Computed values

tetragonal TiRuRh6 in P4/mmm by r²SCAN -> perceptual lightness L* 89, a* value 0.00, b* value 1, CIELAB chroma C* 1
hexagonal CaVGe3 in P6_3/mmc by PET-OMAD-S (machine-learned potential) -> lowest optical-branch frequency at the BZ center (negative for an imaginary mode) 82.15 cm-1